Calculated properties

r²SCAN+U run on Fe3Ti3O10 (Cm) finished: formation energy = -2.56 eV per atom
PBEsol run on γ-VH2 (Fm-3m) (remark: without LO-TO splitting) finished: highest zone-center phonon = 1383 cm⁻¹
G0W0@r²SCAN, before the exciton run on K3PdF5 (Pnma) finished: calculated band gap by G0W0, before the exciton = 5.47 eV
r²SCAN+rVV10, averaged at 300 K run on TlSbS2 (thallium antimony sulfide) (Cm) finished: mean hole mass = 0.22 mₑ
r²SCAN+D4 run on S2Cl2·H2O (P2_1) finished: magnetic moment = 0.00 μB per atom
LDA run on Ti2FeRh5B2 (P4/mbm), compare: mixture finished: volume in LDA = 12.00 Å³ per atom, formation energy in LDA = -0.556 eV per atom, largest moment on an atom in LDA = 2.93 μB
r²SCAN+D4 run on (C3NSCl3)2(Cl2) (P-1) finished: energy above competing phases = 180 meV/atom
PBEsol run on NiWMoAl (F-43m), in the TiWMoAl lattice finished: magnetic moment = 0.00 μB per atom